[DFT (r2SCAN)] RhPSe (P2_13), (P_Se + Se_P) defect complex, charge: 0: energy cost of swapping two nearby atoms = 0.34 eV